We ran DFT (r2SCAN) on KTlMo2O8 [#164] and found that its hole effective mass mh* in the (001) plane is 3.9 m₀ and its effective hole mass along the crystallographic c axis is 7.8 m₀.
When C6H8O2 [#12] is calculated with r²SCAN+rVV10, the valence-band hole effective mass at an angle of 5° to c is 4.3 m₀ and the b-axis hole effective mass is 17 m₀.